Simulation summary

Q: What does r²SCAN+rVV10 give for CdIn in P4/mmm, tetragonal?
A: The volume of the conventional unit cell is 46.68 Å³ and the number of formula units Z is 1.

Q: What does HSE give for URh2Ge2 in Fmmm, orthorhombic?
A: The conventional cell volume is 352.5 Å³ and the number of atoms in the cell is 20.